Computed values

| Crystal | Symmetry | Functional | Result |
|---|---|---|---|
| orthorhombic PSn3V12 | Pmmm | r²SCAN | nearest neighbours (V–V) 2.27 Å; nearest neighbours (V–P) 2.55 Å; nearest neighbours (V–Sn) 2.73 Å |
| MoRhPd2 | R3m | r²SCAN | nearest neighbours (Mo–Rh) 2.65 Å; nearest neighbours (Pd–Pd) 2.75 Å |